First-principles data

1. ScPd4Sn (space group C2/m), 119Sn Mössbauer spectrum: r2SCAN Sn Mössbauer isomer shift with respect to CaSnO$_3$ or SnO$_2$ 1.42 mm/s, quadrupole splitting (QS) at the Sn site -0.40 mm/s, electric field gradient V$_{zz}$ at Sn 4.66 ×10²¹ V/m², EFG asymmetry parameter η at the Sn site 0.48
2. Rh$_8$Pt$_2$Al (space group C2/m, no. 12): r2SCAN shortest Rh–Al distance 2.65 Å, shortest Rh–Rh bond length 2.65 Å, shortest Rh–Pt distance 2.69 Å
3. AgNi$_3$O$_2$F$_6$ (space group P$\bar{3}$m1, no. 164): r2SCAN+U (remark: elastically unstable) volumetric mass density 4.77 g/cm^3
4. BeO (space group P6$_3$/m, no. 176), (10$\bar{1}$1) slab, BeO-terminated, with BeO and BeO beneath: r2SCAN surface energy σ 1.26 J m-2
5. PdPbCl$_6$ (space group R$\bar{3}$m, no. 166): HSE06 calculated minimum vertical band gap 1.610 eV
6. CrMoO3 (space group R-3c): LDA magnetic moment per atom 0.75 Bohr magnetons per atom
7. Y$_3$Au$_2$In$_4$ (space group C2/m, no. 12): r2SCAN 46 component of the elastic stiffness tensor in Voigt notation 0.9 GPa
8. Na$_4$SrF$_6$ (space group R$\bar{3}$c, no. 167): r2SCAN + SOC magnitude of the valence-band spin splitting 0.00 meV, valence-band linear Rashba/Dresselhaus spin-splitting coefficient 0.00 eV Å, CB spin splitting 0.00 meV, spin-splitting coefficient α$_{CB}$ 0.00 eV Å
9. Cu$_{15}$TiMo$_8$O$_{32}$ (space group P1, no. 1): HSE06 calculated smallest direct band-gap energy E$_g$,dir 1.55 eV
10. NaB$_3$O$_5$ (space group P2$_1$/c, no. 14): PBEsol formation energy per atom -2.44 eV atom⁻¹; vs observed: formation enthalpy -2299.1 kJ/mol (monoclinic, 298 K)
11. C$_8$H$_{12}$CuN$_6$O$_6$ (space group P$\bar{1}$, no. 2): r2SCAN+rVV10 hole band mass in a direction inclined at 3° to [100] 16 m_e
12. RbCuCl3 (space group Pbcn): r2SCAN+U+rVV10 avg. Bader vol. (Rb) 27.4 Å^3, avg. Bader vol. (Cu) 10.5 Å^3, avg. Bader vol. (Cl) 28.5 Å^3
13. WTa4C5 (space group R3m): PET-OMAD-S (machine-learned potential) (remark: doubtful: it relaxed to a cell whose proportions differ from the given one's by over 8%; without LO-TO splitting) highest Γ-point phonon frequency 755 cm^-1
14. Tc5Si3 (space group P63/mcm): r2SCAN incompressibility 277 GPa
15. Ag$_2$CaO$_4$ (space group I4$_1$/a, no. 88): GW (G0W0@r2SCAN) calculated E$_{gap}$ 2.26 eV
16. FePd$_8$Au$_2$ (space group C2/m, no. 12): r2SCAN G 52.4 GPa, E 143 GPa, Poisson ratio (ν) 0.37, volumetric mass density 12.9 g/cm^3, B 178 GPa, elastic anisotropy index Aᵁ 1.5
17. ScZr$_4$Co$_5$ (space group P4/mmm, no. 123), (101) slab, 9.2 Å film: HSE06 average DOS within approximately ±0.2 eV of the Fermi level 0.364 states/eV per atom, near-E$_F$ spin polarization 31.69 %, largest local spin magnetic moment μ$_{spin}$ 1.797 μ_B
18. LaPt$_2$Sb$_2$ (space group P2$_1$/m, no. 11): r2SCAN DOS at E$_F$ with SOC 0.34 per eV per atom
19. MgSiB (space group R3m, no. 160): r2SCAN hyperbolic spectral bandwidth Δ(ħω) 0.00 eV, mean interband ε″ (800–2500 nm) 0.24
20. Ca2Zr3O8 (space group C2/m), F on O's site, site 4i at 0.4 0 0.57, in the growth that favours it most: r2SCAN with HSE06 band edges (remark: further charges may be stable) formation energy E$_f$ of the defect with charge +1 for a Fermi level at the top of the valence band -3.85 eV, formation energy E$_f$ of the defect with charge 0 for a Fermi level at the top of the valence band 0.84 eV
21. Mg2Zn3O8H8Br4Cl2 (space group P-1): r2SCAN+rVV10 formation energy per atom -1.37 eV atom⁻¹
22. SmY$_2$Ta$_3$O$_{12}$ (space group P2/c, no. 13): HSE06 (remark: 4f levels left out) calculated E$_g$ (with SOC) 5.62 eV
23. La$_5$RhSe$_4$ (space group I4/mmm, no. 139): r2SCAN+rVV10 mean interband ε″ (800–2500 nm) 19
24. LuTaC$_2$ (space group R$\bar{3}$m, no. 166): r2SCAN V/N 12.4 Å³/atom
25. Ti3Mn2Fe (space group P4/mmm), +1.5% biaxial strain in the (001) plane: r2SCAN (remark: doubtful) calculated E$_{gap}$ 0.00 eV
26. ThZn$_4$ (space group I4/mmm, no. 139): r2SCAN number of 6d electrons per thorium atom in filled states 3.8, centroid of the occupied Th 6d PDOS (E$_F$ = 0) -1.90 eV, number of 5f electrons per thorium atom in filled states 0.5, centroid of the occupied Th 5f PDOS (E$_F$ = 0) -1.36 eV, number of 3d electrons per zinc atom in filled states 9.9, centroid of the occupied Zn 3d PDOS (E$_F$ = 0) -7.27 eV
27. Sc$_2$Te$_3$ (space group Fddd, no. 70), lithium interstitial ($\mathrm{Li_{i}}$), in the growth that favours it most: r2SCAN+rVV10 with HSE06 band edges formation energy with the Fermi level at midgap -0.15 eV
28. melt-quenched amorphous SbTeSe (atomic ratio Sb:Te:Se = 41:31:28): r2SCAN (remark: a learned potential made the glass) static dielectric constant ε$_0$ 43.773
29. NaGdCl$_4$ (space group P$\bar{1}$, no. 2): r2SCAN+rVV10 and HSE06 highest polar LO phonon frequency 305 cm^-1
30. Rb$_2$MoCl$_2$F$_4$ (space group C2/m, no. 12): r2SCAN+U shifted to the HSE06 gap principal refractive index at 589 nm (axis inclined 25° to c) 1.62, refractive index at 589 nm for light polarized along b 1.63, n(589 nm) at 21° from the a axis 1.74
31. PdAl (space group P213): r2SCAN Pd 4d partial density of states at the Fermi level per eV per Pd atom 0.14, Al 3p partial density of states at the Fermi level per eV per Al atom 0.27
32. Ba$_2$CaWO$_6$ (space group I4/m, no. 87): r2SCAN vibrational contribution to the free energy at 50 K 55 meV/atom, vibrational contribution to the free energy at 100 K 52 meV/atom, vibrational contribution to the free energy at 200 K 38 meV/atom, vibrational contribution to the free energy at 298 K 15 meV/atom, vibrational contribution to the free energy at 600 K -92 meV/atom, vibrational contribution to the free energy at 1000 K -290 meV/atom